## Al1 Au3 V1 (space group P-1)
r²SCAN results
states at Fermi level with spin-orbit coupling: 0.39 per eV per atom